Simulation summary

* Hf2ZrS4Te2 (P3m1): rVV10 elastic constant C33 41.47 GPa, elastic constant C44 9.88 GPa, Poisson's ratio (Hill average) 0.247
* Ca4TiN4 (P-1): r²SCAN (remark: without LO-TO splitting) highest zone-center phonon 717 cm-1
* Co4AuSn5 (P4/mmm): GGA-PBEsol density of states within about 0.2 eV of the Fermi level 0.805 states/eV per atom, spin polarisation near the Fermi level -42.30 %, largest spin moment on one atom 0.650 μB
* Zn2Cd3Te5 (I-4m2): PET-OMat-S (machine-learned potential) formation energy -0.46 eV/atom
* As2Se5 (arsenic pentaselenide) (P21/c): HSE06 calculated band gap 2.19 eV
* TaMn2Ni9 (P4/mmm): r²SCAN mean Bader basin volume (Ta) 12.2 Å³, mean Bader basin volume (Mn) 10.2 Å³, mean Bader basin volume (Ni) 11.7 Å³
* LiNi6In13 (I-4m2): r²SCAN formation energy -0.17 eV/atom
* ordered Sc0.5Ga0.125Al0.375N (R3m), at the lattice parameters of Sc4InAl3N8: HSE06 calculated band gap 1.32 eV